First-principles data

Positive charge carriers (holes) in TiBaTeO6 (P312) was studied in HSE06 + spin-orbit coupling, where its max. power factor/τ (T = 300 K) equals 15 ×10¹⁰ W/(m K² s), its max. power factor/τ (T = 600 K) equals 20 ×10¹⁰ W/(m K² s) and its max. power factor/τ (T = 900 K) equals 21 ×10¹⁰ W/(m K² s).
Free carriers (electrons) in stannite ZnCu2GeS4 (I-42m) was studied in r²SCAN + spin-orbit coupling (remark: The undoped crystal's own electrons and holes change the coefficient by 10 μV/K or more up to 10¹⁸ per cm³ at 900 K, and the second set's often at heavier doping and lower temperature too. Those values hang on the gap, and on giving electrons and holes the same relaxation time. r2SCAN usually makes a gap too narrow. HSE06 gives these bands a gap of 1.64 eV), where its max. power factor/τ (T = 300 K) equals 4.9 ×10¹⁰ W/(m K² s), its max. power factor/τ (T = 600 K) equals 15 ×10¹⁰ W/(m K² s) and its max. power factor/τ (T = 900 K) equals 28 ×10¹⁰ W/(m K² s).
Electrons in Sn5O6 (P21/c) was studied in r²SCAN + spin-orbit coupling, where its max. power factor/τ (T = 300 K) equals 7.9 ×10¹⁰ W/(m K² s), its max. power factor/τ (T = 600 K) equals 21 ×10¹⁰ W/(m K² s) and its max. power factor/τ (T = 900 K) equals 36 ×10¹⁰ W/(m K² s).
Free carriers (electrons) in VBa2N3 (Cmce) was studied in r²SCAN + spin-orbit coupling, where its max. power factor/τ (T = 300 K) equals 6.3 ×10¹⁰ W/(m K² s), its max. power factor/τ (T = 600 K) equals 17 ×10¹⁰ W/(m K² s) and its max. power factor/τ (T = 900 K) equals 26 ×10¹⁰ W/(m K² s).
Positive charge carriers (holes) in Mg2Cs3Cl7 (I4/mmm) was studied in HSE06 + spin-orbit coupling (remark: The holes are so heavy that they may hop rather than move in bands, which the calculation assumes), where its max. power factor/τ (T = 300 K) equals 17 ×10¹⁰ W/(m K² s), its max. power factor/τ (T = 600 K) equals 24 ×10¹⁰ W/(m K² s) and its max. power factor/τ (T = 900 K) equals 27 ×10¹⁰ W/(m K² s).
Within r²SCAN + spin-orbit coupling, holes in BaGaTaO5 (C2/c) is found to have a max. power factor/τ (T = 300 K) of 12 ×10¹⁰ W/(m K² s), a max. power factor/τ (T = 600 K) of 17 ×10¹⁰ W/(m K² s) and a max. power factor/τ (T = 900 K) of 21 ×10¹⁰ W/(m K² s).
Within HSE06 + spin-orbit coupling, holes in GeSb2Se4 (R-3m) is found to have a maximum power factor per unit relaxation time (PF/τ) for Seebeck magnitudes ≥ 100 μV/K at 300 K of 2.1 ×10¹⁰ W/(m K² s).
Within HSE06 + spin-orbit coupling, free carriers (electrons) in GeAsSe (Pnna) is found to have a max. power factor/τ (T = 300 K) of 18 ×10¹⁰ W/(m K² s), a max. power factor/τ (T = 600 K) of 37 ×10¹⁰ W/(m K² s) and a max. power factor/τ (T = 900 K) of 45 ×10¹⁰ W/(m K² s).